DFT results

* manganese indium chloride (MnIn₆Cl₈) (#148): r2SCAN+U+rVV10 magnetization M 0.00 Bohr magnetons per atom
* Y2HgO4 (P-3m1): DFT (r2SCAN) magnetization M 0.00 Bohr magnetons per atom
* strontium calcium hydride (Sr₂CaH₆) (#164): HSE06+D3 magnetization M 0.00 Bohr magnetons per atom
* cesium cerium plutonium selenide (Cs₂CePu₂Se₆) (#12): r2SCAN+rVV10 magnetization M 0.91 Bohr magnetons per atom
* KEu2CuS6 (Fddd): DFT (r2SCAN) magnetization M 1.20 Bohr magnetons per atom
* dicobalt silicide (Co₂Si) (#62): LAK (remark: in its own antiferromagnetic order) magnetization M 0.00 Bohr magnetons per atom
* ScMoCrMn₃ intermetallic (#186): DFT (r2SCAN) magnetization M 0.00 Bohr magnetons per atom
* Mn₂AgZn₉ intermetallic (#123): DFT (r2SCAN) magnetization M 0.00 Bohr magnetons per atom
* strontium copper silicide (SrCu₃Si₂) (#12): DFT (r2SCAN) magnetization M 0.00 Bohr magnetons per atom
* barium nickel scandium oxide (BaNi₂Sc₈O₁₅) (#36): r2SCAN+U magnetization M 0.00 Bohr magnetons per atom
* VFeAu₄ intermetallic (#65): PBEsol+SOC (remark: doubtful) magnetization M 0.00 Bohr magnetons per atom
* Ba₈Y₄CuW₃O₂₄ (#139): r2SCAN+U magnetization M 0.00 Bohr magnetons per atom
* VReFe₄ intermetallic (#216): DFT (PBEsol) magnetization M 0.58 Bohr magnetons per atom
* zirconium iron arsenide (ZrFeAs) (#139): DFT (r2SCAN) magnetization M 0.82 Bohr magnetons per atom
* Mn₃Pt₂Fe₃ intermetallic (#166), at 3 GPa: HISS (remark: not the ground state; doubtful: the run may have ended in a false, metastable or unconverged electronic or spin state) magnetization M 2.28 Bohr magnetons per atom
* Y₃ScRh intermetallic (#12): DFT (r2SCAN) magnetization M 0.20 Bohr magnetons per atom
* Ag3NiF6 (P21/c): r2SCAN+U magnetization M 0.10 Bohr magnetons per atom
* bismuth nickel sulfide (Bi₄NiS₇) (#12): DFT (r2SCAN) magnetization M 0.00 Bohr magnetons per atom
* Ba3Ag(PF6)8 (F222): DFT (r2SCAN) (remark: the magnetic order is undecided) magnetization M 0.02 Bohr magnetons per atom
* Cs₃Mg₃TaW₃O₁₆ (#161): r2SCAN+U magnetization M 0.00 Bohr magnetons per atom
* beryllium manganese telluride (BeMn₃Te₄) (#115), +2.25% uniaxial strain along [110], other dimensions held: DFT (PBEsol) magnetization M 0.00 Bohr magnetons per atom
* Ba3V4(PO4)6 (P21): r2SCAN+U magnetization M 0.22 Bohr magnetons per atom
* SrCa₃Rh intermetallic (#221): DFT (r2SCAN) magnetization M 0.17 Bohr magnetons per atom
* CrPt5 (P-62m): DFT (r2SCAN) (remark: not the ground state) magnetization M 0.46 Bohr magnetons per atom